Simulation summary

When rhombohedral lanthanum nickel manganite [#148] (temperature: 600 K) is calculated with r²SCAN+U, the cubic anharmonic force as a percentage of the harmonic force at classical thermal displacements is 20, the percentage contribution of four-phonon processes to the scattering of heat-carrying phonons is 31 and the off-diagonal contribution to lattice thermal conductivity in percent is 41.

We ran GGA-PBEsol on CrAg$_{5}$P [#123] (lattice fixed to that of CrPd$_{5}$P) and found that its ⟨d$_{NN}$⟩ is 2.511 Å and its mean first-shell distance ⟨R⟩ for the Ag site is 2.607 Å.

When RbCuO$_{2}$ [#63] (temperature: 300 K) is calculated with r²SCAN, the median MFP of heat-carrying phonons is 7.3 nm, the median v$_{g}$ of heat-carrying phonons is 3.5 km s⁻¹ and the median lifetime of the phonons responsible for heat conduction is 1.7 ps.

We ran r²SCAN on AgCu$_{2}$TeSe [#11] and found that its calculated SOC-corrected band gap is 0.00 eV.

We ran r²SCAN+rVV10 on monoclinic RbK2In3Br6 [C2/m, monoclinic] and found that its Bader partial charge averaged over Rb sites is 0.83 e, its Bader partial charge averaged over K sites is 0.84 e, its Bader partial charge averaged over In sites is 0.72 e and its Bader partial charge averaged over Br sites is -0.78 e.

We ran GGA-PBEsol on BaMgAsBr [#129] (-1% equibiaxial strain in (110)) and found that its lowest zone-center optical phonon frequency (negative if imaginary) is 48.36 cm^-1.

When Cs$_{2}$VI$_{4}$Br$_{2}$ [#2] is calculated with r²SCAN+U+rVV10, the closest V–Br contact distance is 2.42 Å, the closest V–I contact distance is 2.77 Å and the closest Cs–Br contact distance is 3.72 Å.

We ran r²SCAN+SOC on NbTi$_{5}$C$_{3}$N$_{3}$ [#99] and found that its electronic DOS in a window of about ±0.4 eV centered on the Fermi energy is 0.322 states/eV per atom.

When BaTa$_{2}$V$_{2}$O$_{11}$ [#166] is calculated with r²SCAN, the compression modulus is 95 GPa.

We ran r²SCAN+rVV10 on Fm-3m AgCl(111) on R-3m SnSb2Te4(0001) and found that its ideal work of separation (W$_{sep}$) is 0.454 J/m2, its minimum atom–atom distance between film and substrate is 2.83 Å and its dipole-induced potential shift at the interface is 1.65 eV.

We ran r²SCAN with spin–orbit coupling on electrons in Cu2CdSiSe3S [Cm] (remark: The undoped crystal's own electrons and holes change the coefficient by 10 μV/K or more up to 10¹⁸ per cm³ at 900 K, and the second set's often at heavier doping and lower temperature too. Those values hang on the gap, and on giving electrons and holes the same relaxation time. r2SCAN usually makes a gap too narrow. HSE06 gives these bands a gap of 1.64 eV) and found that its (PF/τ)_max (600 K, abs(S) ≥ 100 μV/K) is 4.0 ×10¹⁰ W/(m K² s) and its (PF/τ)_max (900 K, abs(S) ≥ 100 μV/K) is 7.9 ×10¹⁰ W/(m K² s).

We ran r²SCAN on NbCrSi4 [C2/m] and found that its volume-normalised absorption cross-section of a small spherical particle in water over 400–700 nm is 6.8 μm²/μm³ and its volume-normalised absorption cross-section of a small spherical particle in water over 700–1350 nm is 3.8 μm²/μm³.

As measured, the interface of GaAs with SrTiO3 has a valence band offset of 2.5 eV (GaAs's edge is the higher, film, (001) face, 298 K, epitaxial SrTiO3 on p-GaAs(001) with Ti prelayer, XPS) and a conduction band offset of 0.6 eV (in size, MBE film, XPS). When the GaAs(110)/SrTiO$_{3}$(110) heterojunction is calculated with r²SCAN+rVV10 with HSE06 band edges, the ΔE$_{v}$ (GaAs relative to SrTiO$_{3}$) is 3.16 eV and the ΔE$_{c}$ (GaAs relative to SrTiO$_{3}$) is 1.13 eV.

We ran r²SCAN on Ca$_{6}$NbO$_{8}$ [#225] and found that its closest Nb–O contact distance is 2.09 Å and its closest Ca–O contact distance is 2.37 Å.

When Tl$_{4}$Mo$_{5}$O$_{17}$ [#2] is calculated with r²SCAN, the VB1–VB2 splitting is 0.11 eV.

We ran r²SCAN+rVV10 with HSE06 band edges on F replacing O in CsAgO [#139] and found that its spectral width of the emission at room temperature (h⁺ capture, initial q = 0) is 0.51 eV.

We ran HSE on HfV$_{3}$CN$_{3}$ [#38] (lattice fixed to that of HfNb$_{3}$CN$_{3}$) and found that its electronic DOS in a window of about ±0.2 eV centered on the Fermi energy is 0.237 states/eV per atom.

We ran HSE on SrGd2Co2O7 [P21] (remark: In HSE06's run a moment on Co fell from 1.56 to 0.14 μB. In many like cases that we examined, a state that kept its moment lay lower in HSE06, so this gap may be a higher state's, and far off) and found that its calculated min. direct gap is 1.94 eV.

We ran BLYP on RbMnI3 [P-1] and found that its highest spin moment of any atom is 4.346 Bohr magnetons.

When VCr$_{3}$Al$_{2}$ [#99] is calculated with r²SCAN, the ⟨V$_{Bader}$⟩(V) is 12.4 Å³, the ⟨V$_{Bader}$⟩(Cr) is 14.5 Å³ and the ⟨V$_{Bader}$⟩(Al) is 13.0 Å³.

When LiTlSnF$_{4}$ [#11] is calculated with r²SCAN, the calculated min. direct gap is 3.25 eV and the calculated SOC-corrected band gap is 3.11 eV.

We ran r²SCAN on LiAlSi$_{2}$O$_{6}$ [#15] and found that its net magnetic moment μ is 0.0 Bohr magnetons per atom.

We ran r²SCAN on TiGe$_{3}$O$_{8}$ [#65] (temperature: 300) and found that its lattice thermal conductivity along the c axis at room temperature (BTE, r2SCAN) is 29.32 W m⁻¹ K⁻¹.

We ran GAM on Cd8SSe2Te5 [Pmm2] (remark: doubtful: it includes the strain energy of another functional's geometry) and found that its formation enthalpy is -0.4 eV atom⁻¹.